Simulation summary

r²SCAN+rVV10 shifted to the HSE06 gap predicts that monoclinic C6H4CdN4S2 (P21/m) has a direct absorption onset at α = 1 μm⁻¹ of 3.74 eV, a theoretical E_onset − Eg of 0.13 eV, a direct absorption coefficient at 589 nm of 0.00 per μm and an ideal solar cell efficiency for a 0.5 μm thick absorber with direct absorption only of 0.5 %.